First-principles data

InRuO4 in No. 13; r²SCAN (remark: not the ground state); magnetic moment: 3.00 μB/formula unit
Ti2Al3LiO9 in No. 12; r²SCAN; magnetic moment: 0.00 μB per formula unit
LaVO3 in Pm-3m; SCAN (remark: doubtful; another spin order may be lower); magnetic moment per formula unit: 2.0 μB
Nb2NaS4 in No. 156; r2SCAN+rVV10 (remark: the magnetic order is undecided); total spin moment per formula unit: 0.00 μB
GaMnSe2Br in No. 10; MS2 (remark: not the ground state); total spin moment: 4.99 μB/formula unit
CaAl2O4 in Cmcm; r²SCAN; magnetic moment: 0.00 μB/formula unit
Au7Ag6 in No. 166; r²SCAN; total spin moment per formula unit: 0.00 μB
InFeMgO4 in No. 160; r2SCAN+U; total magnetic moment: 0.00 μB/formula unit